[r²SCAN+rVV10, harmonic, at constant volume] Mg4Be16Se17S3 (space group P-4m2, #115), element: Mg: C_v (r2SCAN, harmonic, T = 298 K) = 808 J/(mol K)
[r2SCAN] KYCu2P2 (space group P-3m1, #164): energy above the convex hull = 0.0 meV atom⁻¹, cohesive energy E_c = 4.12 eV/atom, DOS at E_F = 0.17 per eV per atom, unrenormalized Sommerfeld coefficient γ_0 = 2.40 mJ/(mol K²), crystallographic density D_x = 4.37 g/cm³